First-principles data

With r2SCAN+rVV10, we obtain for InAlNbTe5 (P21, No. 4) (remark: the magnetic order is undecided) a magnetic moment of 0.99 μB/formula unit.
With r2SCAN+rVV10, we obtain for CuMgInTe3 (C222, No. 21) a magnetic moment of 0.00 μB/formula unit.
With GGA-PBEsol, we obtain for FeCd2SeTe2 (C2/m, No. 12) a magnetic moment of 0.24 μB/formula unit.
Calculations on Na2AgAuO4 (P2/m) with r²SCAN yield a magnetic moment of 0.00 μB/formula unit.
With r2SCAN+rVV10, we obtain for SrCuAsF7 (P-1, No. 2) (remark: the magnetic order is undecided) a magnetic moment of 1.0 μB/formula unit.
Calculations on TiCl3 (P-31c, No. 163) with r2SCAN+rVV10 yield a magnetic moment of 1.0 μB/formula unit.
Calculations on NaV2O4 (Pmmn, No. 59) with r²SCAN (remark: the magnetic order is undecided) yield a magnetic moment of 3.00 μB/formula unit.
With r²SCAN, we obtain for CsSb(PO4)2 (R-3) a magnetic moment of 0.00 μB/formula unit.
Calculations on Ga2Si3O9 (P-1, No. 2) with r²SCAN yield a magnetic moment of 0.00 μB/formula unit.
Calculations on MoFeIr2B2 (Pmn21, No. 31) with GGA-PBEsol (remark: another spin order may be lower) yield a magnetic moment of 2.02 μB/formula unit.
With r²SCAN, we obtain for SrGa2O4 (P63, No. 173) a magnetic moment of 0.00 μB/formula unit.
Calculations on MnPaNSe2 (P4/nmm, No. 129) with r²SCAN yield a magnetic moment of 0.00 μB/formula unit.
Calculations on Rb2MnZrSe4 (Fddd, No. 70) with r2SCAN+rVV10 yield a magnetic moment of 0.00 μB/formula unit.
Calculations on Fe3VS4 (Cc) with r2SCAN+rVV10 yield a magnetic moment of 0.00 μB/formula unit.
With optB86b-vdW, we obtain for ZrBrCl2 (Cmcm, No. 63) a magnetic moment of 0.00 μB/formula unit.
With r²SCAN, we obtain for Mo2FeAl4B2 (Pmmn, No. 59) a magnetic moment of 0.00 μB/formula unit.
Calculations on ZrNb7 (R-3m, No. 166) with r²SCAN yield a magnetic moment of 0.00 μB/formula unit.
With HSE06+D3, we obtain for LiBe3NOF8 (R3, No. 146) a magnetic moment of 0.00 μB/formula unit.
Calculations on KCuF4 (C2/c, No. 15) with r2SCAN+rVV10 yield a magnetic moment of 0.00 μB/formula unit.
Calculations on LiBaI3 (R-3c, No. 167) with r2SCAN+rVV10 yield a magnetic moment of 0.00 μB/formula unit.
With r²SCAN, we obtain for Sr2LuV3O8 (P4mm, No. 99) a magnetic moment of 0.00 μB/formula unit.
With r²SCAN, we obtain for Nb3SbTe3 (P63/m, No. 176) a magnetic moment of 0.00 μB/formula unit.
Calculations on CoCu2 (I4/mmm, No. 139) with WC (remark: another spin order may be lower) yield a magnetic moment of 1.64 μB/formula unit.
With r²SCAN, we obtain for LiAgZn4Al2O8 (Pc, No. 7) a magnetic moment of 0.00 μB/formula unit.
With r²SCAN, we obtain for Ta2Ge3Si (P3112, No. 151) a magnetic moment of 0.00 μB/formula unit.
With r²SCAN, we obtain for Ba3Ta4O12 (P4/mmm) a magnetic moment of 0.00 μB/formula unit.
Calculations on K2LuScS4 (P2/m, No. 10) with HSE yield a magnetic moment of 0.00 μB/formula unit.
With r²SCAN, we obtain for GdRh3H4 (Pm-3n) a magnetic moment of 7.11 μB/formula unit.
Calculations on LiBaSb (P63/mmc, No. 194) with r2SCAN+rVV10 yield a magnetic moment of 0.00 μB/formula unit.
Calculations on Cs2Cu(CO3)2 (Fdd2, No. 43) with r2SCAN+U yield a magnetic moment of 0.00 μB/formula unit.
With GGA-PBEsol, we obtain for BaVO3 (Pm-3m, No. 221) (remark: doubtful) a magnetic moment of 0.30 μB/formula unit.
With r2SCAN+rVV10, we obtain for Li2ThTe3 (C2/m, No. 12) a magnetic moment of 0.00 μB/formula unit.